H_{i} in HfSnO4 (space group Cmmm, No. 65) was studied in derived from HSE06, and from the study of a defect (r2SCAN, against HSE06's band edges, with one trapped carrier's self-interaction removed), and from the study of a defect (r2SCAN, against HSE06's band edges), where its H⁺ formation energy at the hydrogen donor level equals 2.21 eV.